First-principles data

We ran r2SCAN on Cu$_6$S$_8$WZr (F-43m, #216) and found that its 3d orbital population per Cu atom (occupied states) is 9.7, its occupied Cu 3d band centre relative to the VBM is -2.13 eV, its 4d orbital population per Zr atom (occupied states) is 3.2, its 5d orbital population per W atom (occupied states) is 4.9, its 3p orbital population per S atom (occupied states) is 4.6 and its occupied S 3p band centre relative to the VBM is -3.41 eV.
When MnO$_5$Sr$_2$Tl (P4/mmm, #123) is calculated with r²SCAN+U, the 2p orbital population per O atom (occupied states) is 5.1 and the occupied O 2p band centre relative to the VBM is -2.32 eV.
When ordered Zr$_3$In$_{0.5}$Al$_{0.5}$ (P4/mmm, #123) is calculated with r2SCAN, the 3p orbital population per Al atom (occupied states) is 2.4 and the centroid of the occupied Al 3p PDOS (E$_F$ = 0) is -2.24 eV.
When Hf$_6$IrSb$_2$ (P-62m, #189) is calculated with r2SCAN, the 5p orbital population per Sb atom (occupied states) is 3.6 and the centroid of the occupied Sb 5p PDOS (E$_F$ = 0) is -3.97 eV.
We ran r2SCAN on AlGe$_2$LaTi (I-4m2, #119) and found that its 3p orbital population per Al atom (occupied states) is 2.1, its centroid of the occupied Al 3p PDOS (E$_F$ = 0) is -4.10 eV, its 4s orbital population per Ge atom (occupied states) is 1.3, its centroid of the occupied Ge 4s PDOS (E$_F$ = 0) is -9.09 eV, its 4p orbital population per Ge atom (occupied states) is 2.9 and its centroid of the occupied Ge 4p PDOS (E$_F$ = 0) is -3.20 eV.
When IrLa$_2$ (Pnma, #62) is calculated with r2SCAN, the 5d orbital population per La atom (occupied states) is 2.2, the centroid of the occupied La 5d PDOS (E$_F$ = 0) is -2.09 eV, the 4f orbital population per La atom (occupied states) is 0.2, the centroid of the occupied La 4f PDOS (E$_F$ = 0) is -2.19 eV, the 5d orbital population per Ir atom (occupied states) is 7.9 and the centroid of the occupied Ir 5d PDOS (E$_F$ = 0) is -2.70 eV.
When Ge$_3$PrV (P6$_3$/mmc, #194) is calculated with r2SCAN, the 5d orbital population per Pr atom (occupied states) is 2.2, the centroid of the occupied Pr 5d PDOS (E$_F$ = 0) is -3.35 eV, the 3d orbital population per V atom (occupied states) is 4.0, the centroid of the occupied V 3d PDOS (E$_F$ = 0) is -1.62 eV, the 4s orbital population per Ge atom (occupied states) is 1.4 and the centroid of the occupied Ge 4s PDOS (E$_F$ = 0) is -8.83 eV.
When AlNaSSe (I2$_1$2$_1$2$_1$, #24) is calculated with r2SCAN, the 3p orbital population per Al atom (occupied states) is 1.6, the 4p orbital population per Se atom (occupied states) is 4.9, the occupied Se 4p band centre relative to the VBM is -1.29 eV, the 3p orbital population per S atom (occupied states) is 4.9 and the occupied S 3p band centre relative to the VBM is -1.67 eV.
When AlF$_6$GaV (P312, #149) is calculated with r²SCAN+U, the 3d orbital population per V atom (occupied states) is 3.4, the occupied V 3d band centre relative to the VBM is -0.70 eV, the 2p orbital population per F atom (occupied states) is 5.7 and the occupied F 2p band centre relative to the VBM is -6.39 eV.
When Nb12Sn3As (Pmmm) is calculated with r2SCAN, the 4d orbital population per Nb atom (occupied states) is 4.3, the centroid of the occupied Nb 4d PDOS (E$_F$ = 0) is -1.80 eV, the 5s orbital population per Sn atom (occupied states) is 1.2, the centroid of the occupied Sn 5s PDOS (E$_F$ = 0) is -8.34 eV, the 5p orbital population per Sn atom (occupied states) is 2.8 and the centroid of the occupied Sn 5p PDOS (E$_F$ = 0) is -3.15 eV.
When C$_{20}$H$_{20}$MnN$_6$O$_{10}$ (P-1, #2) is calculated with r²SCAN+rVV10, the 2p orbital population per N atom (occupied states) is 3.0, the occupied N 2p band centre relative to the VBM is -7.25 eV, the 1s orbital population per H atom (occupied states) is 0.6 and the occupied H 1s band centre relative to the VBM is -7.99 eV.
We ran r2SCAN on AlHfIr$_2$La (I-4m2, #119) and found that its 5d orbital population per Ir atom (occupied states) is 8.0, its centroid of the occupied Ir 5d PDOS (E$_F$ = 0) is -3.07 eV, its 3p orbital population per Al atom (occupied states) is 2.1 and its centroid of the occupied Al 3p PDOS (E$_F$ = 0) is -3.43 eV.
We ran r2SCAN on Ag$_2$Ca$_2$Sr (I4/mmm, #139) and found that its 4d orbital population per Ag atom (occupied states) is 9.9 and its centroid of the occupied Ag 4d PDOS (E$_F$ = 0) is -4.99 eV.
When Cu$_3$Na$_3$P$_2$ (R-3m, #166) is calculated with r2SCAN, the 3d orbital population per Cu atom (occupied states) is 9.8, the occupied Cu 3d band centre relative to the VBM is -2.85 eV, the 3p orbital population per P atom (occupied states) is 4.5 and the occupied P 3p band centre relative to the VBM is -2.69 eV.
When RbMnRuAs2 (I-4m2) is calculated with r2SCAN, the 4s orbital population per As atom (occupied states) is 1.7, the centroid of the occupied As 4s PDOS (E$_F$ = 0) is -11.34 eV, the 4p orbital population per As atom (occupied states) is 3.8 and the centroid of the occupied As 4p PDOS (E$_F$ = 0) is -3.40 eV.
We ran r²SCAN+U+rVV10 on Br$_2$CrF$_2$ (Cmmm, #65) and found that its 3d orbital population per Cr atom (occupied states) is 4.0, its occupied Cr 3d band centre relative to the VBM is -3.40 eV, its 4p orbital population per Br atom (occupied states) is 5.1, its occupied Br 4p band centre relative to the VBM is -2.42 eV, its 2p orbital population per F atom (occupied states) is 5.6 and its occupied F 2p band centre relative to the VBM is -5.69 eV.